According to r2SCAN+rVV10, β-V$_2$O$_5$ has a conventional cell volume of 156.0 Å³, a number of atoms in the cell of 14 and a volume per atom of 11.14 Å³. At the HSE level, Cs$_2$Li$_3$GaO$_4$ in Ibam shows a unit cell volume (40 atoms) of 597.2 Å³. According to GGA-PBEsol, Mg$_4$SnGeO$_8$ in F$\bar{4}$3m has a volume of the unit cell of 599.7 Å³, a number of formula units Z of 4 and a volume per atom of 10.71 Å³. At the rVV10 level, Bi$_2$InSbS$_6$ in R3m shows a cell volume (hexagonal axes, 30 atoms) of 762.9 Å³. At the r²SCAN level, Cs in P63/mmc shows a unit cell volume (2 atoms) of 249.3 Å³. At the r2SCAN+rVV10 level, LaGeSb in Cmcm shows a cell volume V of 324.1 Å³ and a number of formula units Z of 4. According to rev-vdW-DF2, MoVSn$_2$Se$_8$ in P2/m has a volume of the unit cell of 279.0 Å³ and a number of atoms in the cell of 12. According to r²SCAN, CsMgZn$_3$P$_3$ in Pmm2 has a unit cell volume (8 atoms) of 178.0 Å³ and a volume per atom of 22.25 Å³. At the PET-OMat-S (machine-learned potential) level, Cd$_2$SeTe in P3m1 shows a conventional cell volume of 132.2 Å³ and a number of formula units Z of 1. At the r²SCAN level, MoIrCo$_3$Ni$_3$ in P$\bar{4}$m2 (remark: doubtful) shows a conventional cell volume of 93.91 Å³, a number of formula units Z of 1 and a volume per atom of 11.74 Å³. At the GFN1-xTB (tight binding) level, Sn5Ge6C in P3m1 shows a unit cell volume of 311.1 Å³ and a number of atoms in the cell of 12. According to r2SCAN+rVV10, RbOH in P2$_1$/m has a conventional cell volume (Z = 2) of 97.20 Å³.